## Ag4 Ca3 Sc1 (P4/mmm, #123)
r2SCAN results
unscreened free-carrier plasma energy ħω_p: 5.41 eV
smallest eigenvalue of the unscreened plasma frequency tensor: 5.10 eV
lowest bulk plasmon energy: 10.45 eV
Q_LSP (−ε′/ε″) at 633 nm: 0.99
solar absorptance of an opaque sample: 32 %
light transmittance τ_v of a 10 nm layer: 50 %

## hexagonal ReB2 (P63/mmc)
r2SCAN results
unscreened plasma frequency: 6.27 eV
Fermi velocity v_F (rms): 8.33 ×10⁵ m/s
product of electrical resistivity ρ and carrier mean free path λ: 11.1 ×10⁻¹⁶ Ω m²
ω_p,min: 4.62 eV
ω_p,max: 8.67 eV
figure of merit ρλ along the optimal transport axis: 6.33 ×10⁻¹⁶ Ω m²